First-principles data

| crystal | space group | theory | remark | result |
|---|---|---|---|---|
| trigonal MgInAlF₆ | #149 | r²SCAN | - | largest component of the Pockels tensor 0.70 pm/V; maximum electro-optic figure of merit n³r 2.49 pm/V; maximum electro-optic figure of merit n³r/ε (ε along the field) 0.30 pm/V |
| monoclinic K₃La₂SmS₆ | #12 | HSE06 | 4f levels left out | computed E_gap 3.38 eV |